Compound & Symmetry & Functional & Result \\
\hline
cubic CaLaAuGa & F$\bar{4}$3m & r2SCAN meta-GGA & Ga 4s orbital occupancy per atom 1.4; gallium 4s band centre (filled states only, Fermi level at zero) -5.79 eV; Ga 4p orbital occupancy per atom 2.5; gallium 4p band centre (filled states only, Fermi level at zero) -1.21 eV \\
TaNbSi2Sb2 & P4mm & r2SCAN meta-GGA & Ta 5d orbital occupancy per atom 4.4; tantalum 5d band centre (filled states only, Fermi level at zero) -3.01 eV; Nb 4d orbital occupancy per atom 4.6; niobium 4d band centre (filled states only, Fermi level at zero) -2.87 eV; Si 3p orbital occupancy per atom 2.7; silicon 3p band centre (filled states only, Fermi level at zero) -4.35 eV \\
Ba5Gd8Co4O21 & I4/m & r²SCAN+U & Ba 5p orbital occupancy per atom 5.9; centre of gravity of the occupied Ba 5p states with respect to the top of the valence band -11.63 eV; Gd 5d orbital occupancy per atom 1.3; centre of gravity of the occupied Gd 5d states with respect to the top of the valence band -3.07 eV; Gd 4f orbital occupancy per atom 7.1; centre of gravity of the occupied Gd 4f states with respect to the top of the valence band -2.84 eV \\
triclinic K$_2$FeMo$_2$O$_8$·2H$_2$O & P$\bar{1}$ & r²SCAN+U & O 2p orbital occupancy per atom 4.9; centre of gravity of the occupied O 2p states with respect to the top of the valence band -4.06 eV; H 1s orbital occupancy per atom 0.3; centre of gravity of the occupied H 1s states with respect to the top of the valence band -8.55 eV \\
ScCoAs & Pnma & r2SCAN meta-GGA & Sc 3d orbital occupancy per atom 2.0; scandium 3d band centre (filled states only, Fermi level at zero) -2.55 eV; Co 3d orbital occupancy per atom 7.9; cobalt 3d band centre (filled states only, Fermi level at zero) -2.00 eV; As 4s orbital occupancy per atom 1.5; arsenic 4s band centre (filled states only, Fermi level at zero) -12.28 eV \\
monoclinic Sr$_2$NiPaO$_6$ & C2/m & r²SCAN+U & Ni 3d orbital occupancy per atom 8.0; centre of gravity of the occupied Ni 3d states with respect to the top of the valence band -3.65 eV; Pa 6d orbital occupancy per atom 1.7; centre of gravity of the occupied Pa 6d states with respect to the top of the valence band -3.63 eV; Pa 5f orbital occupancy per atom 1.6; centre of gravity of the occupied Pa 5f states with respect to the top of the valence band -2.40 eV \\
tetragonal Ni$_{12}$Sn$_3$Bi & P4/mmm & r2SCAN meta-GGA & Bi 6s orbital occupancy per atom 1.7; bismuth 6s band centre (filled states only, Fermi level at zero) -12.36 eV; Bi 6p orbital occupancy per atom 3.4; bismuth 6p band centre (filled states only, Fermi level at zero) -5.23 eV \\
rhombohedral K$_6$InSn$_2$ & R$\bar{3}$m & r2SCAN meta-GGA & K 3p orbital occupancy per atom 6.0; potassium 3p band centre (filled states only, Fermi level at zero) -16.05 eV; In 5s orbital occupancy per atom 1.3; indium 5s band centre (filled states only, Fermi level at zero) -5.75 eV; In 5p orbital occupancy per atom 2.4; indium 5p band centre (filled states only, Fermi level at zero) -2.26 eV \\
Hf4Ni15Ga & P4/mmm & r2SCAN meta-GGA & Hf 5d orbital occupancy per atom 3.3; hafnium 5d band centre (filled states only, Fermi level at zero) -3.37 eV; Ni 3d orbital occupancy per atom 8.9; nickel 3d band centre (filled states only, Fermi level at zero) -2.10 eV; Ga 4s orbital occupancy per atom 1.3; gallium 4s band centre (filled states only, Fermi level at zero) -7.44 eV \\
Co3Ni & P21/m & r2SCAN meta-GGA & Co 3d orbital occupancy per atom 7.8; cobalt 3d band centre (filled states only, Fermi level at zero) -2.76 eV; Ni 3d orbital occupancy per atom 8.8; nickel 3d band centre (filled states only, Fermi level at zero) -2.42 eV \\
tetragonal HfMnRhPt & I$\bar{4}$m2 & r2SCAN meta-GGA & Hf 5d orbital occupancy per atom 3.0; hafnium 5d band centre (filled states only, Fermi level at zero) -3.53 eV; Mn 3d orbital occupancy per atom 5.4; manganese 3d band centre (filled states only, Fermi level at zero) -3.48 eV; Rh 4d orbital occupancy per atom 8.4; rhodium 4d band centre (filled states only, Fermi level at zero) -2.89 eV \\
Na$_{3}$S$_{6}$UY$_{2}$ & C2/m & r2SCAN meta-GGA & Y 4d orbital occupancy per atom 1.7; U 6d orbital occupancy per atom 2.0; U 5f orbital occupancy per atom 3.2; centre of gravity of the occupied U 5f states with respect to the top of the valence band -0.19 eV; S 3p orbital occupancy per atom 4.9; centre of gravity of the occupied S 3p states with respect to the top of the valence band -3.84 eV \\
triclinic C$_{21}$H$_{14}$N$_2$O$_3$ & P$\bar{1}$ & r²SCAN+rVV10 & C 2p orbital occupancy per atom 2.6; centre of gravity of the occupied C 2p states with respect to the top of the valence band -5.74 eV; H 1s orbital occupancy per atom 0.7; centre of gravity of the occupied H 1s states with respect to the top of the valence band -6.46 eV; O 2p orbital occupancy per atom 4.3; centre of gravity of the occupied O 2p states with respect to the top of the valence band -4.64 eV \\
orthorhombic Pd$_3$Ag$_4$Au$_4$ & Immm & r2SCAN meta-GGA & Pd 4d orbital occupancy per atom 9.5; palladium 4d band centre (filled states only, Fermi level at zero) -2.06 eV; Ag 4d orbital occupancy per atom 9.9; silver 4d band centre (filled states only, Fermi level at zero) -4.55 eV; Au 5d orbital occupancy per atom 9.8; gold 5d band centre (filled states only, Fermi level at zero) -4.20 eV \\
orthorhombic BaCo(SeO$_3$)$_2$ & Pnma & r²SCAN+U & O 2p orbital occupancy per atom 5.0; centre of gravity of the occupied O 2p states with respect to the top of the valence band -3.08 eV \\
Sr3TeS2 & P-3m1 & r²SCAN+rVV10 & Te 5s orbital occupancy per atom 1.8; centre of gravity of the occupied Te 5s states with respect to the top of the valence band -9.73 eV; Te 5p orbital occupancy per atom 5.4; centre of gravity of the occupied Te 5p states with respect to the top of the valence band -1.28 eV; S 3p orbital occupancy per atom 5.4; centre of gravity of the occupied S 3p states with respect to the top of the valence band -2.13 eV \\
orthorhombic MgIrGa$_4$ & Pmma & r2SCAN meta-GGA & Ir 5d orbital occupancy per atom 8.1; iridium 5d band centre (filled states only, Fermi level at zero) -3.53 eV; Ga 4s orbital occupancy per atom 1.1; gallium 4s band centre (filled states only, Fermi level at zero) -6.74 eV; Ga 4p orbital occupancy per atom 2.3; gallium 4p band centre (filled states only, Fermi level at zero) -3.98 eV \\
rhombohedral Y$_3$Ir$_7$Ga$_2$ & R$\bar{3}$m & r2SCAN meta-GGA & Ga 4p orbital occupancy per atom 2.2; gallium 4p band centre (filled states only, Fermi level at zero) -4.25 eV \\
La2Au4Al3Sn & P-4m2 & r2SCAN meta-GGA & La 5d orbital occupancy per atom 2.2; lanthanum 5d band centre (filled states only, Fermi level at zero) -2.34 eV; La 4f orbital occupancy per atom 0.2; lanthanum 4f band centre (filled states only, Fermi level at zero) -1.94 eV; Au 5d orbital occupancy per atom 9.6; gold 5d band centre (filled states only, Fermi level at zero) -5.34 eV \\
rhombohedral Mg$_2$Ni$_3$Al & R$\bar{3}$m & r2SCAN meta-GGA & Ni 3d orbital occupancy per atom 9.0; nickel 3d band centre (filled states only, Fermi level at zero) -1.76 eV; Al 3p orbital occupancy per atom 2.8; aluminum 3p band centre (filled states only, Fermi level at zero) -3.65 eV \\
orthorhombic Y$_6$Co$_2$Te & Immm & r2SCAN meta-GGA & Te 5p orbital occupancy per atom 4.4; tellurium 5p band centre (filled states only, Fermi level at zero) -4.68 eV \\
TaCrGaC & P-3m1 & r2SCAN meta-GGA & Ga 4p orbital occupancy per atom 2.2; gallium 4p band centre (filled states only, Fermi level at zero) -3.25 eV; C 2p orbital occupancy per atom 3.3; carbon 2p band centre (filled states only, Fermi level at zero) -4.79 eV \\
CsBr2F7 & P21/c & r2SCAN meta-GGA & Cs 5p orbital occupancy per atom 6.0; centre of gravity of the occupied Cs 5p states with respect to the top of the valence band -5.14 eV; Br 4p orbital occupancy per atom 3.3; centre of gravity of the occupied Br 4p states with respect to the top of the valence band -3.91 eV; F 2p orbital occupancy per atom 5.4; centre of gravity of the occupied F 2p states with respect to the top of the valence band -3.09 eV \\
orthorhombic GaAsO$_4$ & C222$_1$ & r2SCAN meta-GGA & Ga 4s orbital occupancy per atom 0.5; centre of gravity of the occupied Ga 4s states with respect to the top of the valence band -6.04 eV; Ga 4p orbital occupancy per atom 0.7; centre of gravity of the occupied Ga 4p states with respect to the top of the valence band -3.43 eV; As 4s orbital occupancy per atom 0.5; centre of gravity of the occupied As 4s states with respect to the top of the valence band -8.17 eV \\